Task: estimate the r²SCAN result for monoclinic CuSn2As3 (Cc).
Answer: share of the positive part of the expansion at 300 K that modes with a negative Grüneisen parameter cancel, by r2SCAN 16 %, mean linear thermal expansion at 300 K in the full quasi-harmonic approximation by r2SCAN 7.5 10⁻⁶/K and adiabatic warming under pressure at 300 K by r2SCAN 4.22 K/GPa